Crystal  Symmetry  Functional  Remark  Result
double perovskite Ba2NiWO6  -  PBE  -  volume of the unit cell (Z = 4) 537.2 Å³
K4HgP2  R-3m, rhombohedral  CHGNet 0.3.0 (machine-learned potential)  -  volume of the conventional unit cell (hexagonal axes, Z = 3) 752.2 Å³; volume per atom 35.82 Å³
rhombohedral BaBiO3  -  r2SCAN+rVV10  -  unit cell volume (hexagonal axes, 30 atoms) 491.7 Å³; volume per atom 16.39 Å³
Cs-I  -  WC  doubtful: the pseudopotential, basis or grid may have caused an error  volume of the unit cell (2 atoms) 161.2 Å³
CaBe2P2  P-3m1  BEEF-vdW  -  volume of the conventional unit cell (Z = 1) 80.36 Å³
ZrGeO4  Cmmm  rigid-ion Morse (force field)  -  volume of the conventional unit cell 132.7 Å³; number of atoms in the cell 12; volume per atom 11.06 Å³
PdAgPb4  I422, tetragonal  r²SCAN  -  unit cell volume 297.6 Å³; number of atoms in the cell 12; volume per atom 24.80 Å³
Cu2SiSe3  Cc, monoclinic  r²SCAN  -  cell volume V (24 atoms) 496.1 Å³
Chevrel-phase Mo3S4  -  r²SCAN  -  volume of the conventional unit cell (hexagonal axes, Z = 6) 810.6 Å³
Ru2Cu  P-3m1, trigonal  PBEsol  -  unit cell volume 38.86 Å³; number of formula units Z 1
InGa3PBi3  Pmm2, orthorhombic  vdW-DF3-opt1  -  cell volume V (Z = 1) 240.9 Å³
Ca16BiSi7O31F  P1  PBE0  -  conventional cell volume 790.7 Å³; number of atoms in the cell 56; volume per atom 14.12 Å³